First-principles data

We ran PBEsol on neutral Va_In (site 3 of 3) in In₃Ga₂AlAs₆ (P3m1, #156) (calculated in a cell of 36 atoms) and found that its average displacement of first-nearest-neighbor atoms away from the defect site is -0.409 angstrom and its largest displacement of a host atom is 0.466 angstrom. We ran PBE+D3(BJ) on neutral Va_Ga in ordered In₀.₅Ga₀.₅Te (P-6m2, #187) (calculated in a cell of 32 atoms) and found that its average displacement of first-nearest-neighbor atoms away from the defect site is -0.517 angstrom and its largest displacement of a host atom is 1.251 angstrom. We ran PBEsol on a neutral O vacancy (next to 2 Nb) in Ba2TiNbO6 (P4/mmm) (30-atom cell) and found that its average displacement of first-nearest-neighbor atoms away from the defect site is 0.039 angstrom and its largest displacement of a host atom is 0.047 angstrom. When neutral Va_B in GaB₂Al₃N₆ (P31m, #157) (calculated in a cell of 36 atoms) is calculated with PBEsol, the average displacement of first-nearest-neighbor atoms away from the defect site is 0.300 angstrom and the largest displacement of a host atom is 0.372 angstrom. We ran PBE on neutral Va_Si (site 9 of 13) in GeSi₁₃ (R3m, #160) (calculated in a cell of 42 atoms) and found that its average displacement of first-nearest-neighbor atoms away from the defect site is -0.255 angstrom and its largest displacement of a host atom is 0.560 angstrom. We ran PBE+D3(BJ) on neutral Va_Ga (next to 1 In and 3 S) in In₂Ga₂SSe₃ (R3m, #160) (calculated in a cell of 32 atoms) and found that its average displacement of first-nearest-neighbor atoms away from the defect site is -0.489 angstrom and its largest displacement of a host atom is 1.218 angstrom. When a neutral Se vacancy (site 6 of 6) in Cd3HgZnSe5 (Cm) (40-atom cell) is calculated with r²SCAN, the average displacement of first-nearest-neighbor atoms away from the defect site is -0.407 angstrom and the largest displacement of a host atom is 0.936 angstrom. We ran rev-vdW-DF2 on neutral Va_S (site 2 of 3) in ordered MoS₁.₅Se₀.₅ (P-6m2, #187) (calculated in a cell of 36 atoms) and found that its average displacement of first-nearest-neighbor atoms away from the defect site is -0.001 angstrom and its largest displacement of a host atom is 0.083 angstrom. When neutral Va_Si (site 2 of 2) in SnSi₂Ge₃ (P3m1, #156) (calculated in a cell of 24 atoms) is calculated with PBE, the average displacement of first-nearest-neighbor atoms away from the defect site is -0.163 angstrom and the largest displacement of a host atom is 0.374 angstrom. When neutral Zn_Al in MgZnAl₄O₈ (F-43m, #216) (calculated in a cell of 28 atoms) is calculated with PBEsol, the average displacement of first-nearest-neighbor atoms away from the defect site is 0.107 angstrom and the largest displacement of a host atom is 0.125 angstrom. When neutral Va_Sn (site 2 of 2) in CdZnSn₂O₆ (R3, #146) (calculated in a cell of 40 atoms) is calculated with PBE, the average displacement of first-nearest-neighbor atoms away from the defect site is 0.298 angstrom and the largest displacement of a host atom is 0.474 angstrom. We ran PBEsol on neutral As_Al in AlAs (calculated in a cell of 32 atoms) and found that its average displacement of first-nearest-neighbor atoms away from the defect site is 0.130 angstrom and its largest displacement of a host atom is 0.130 angstrom.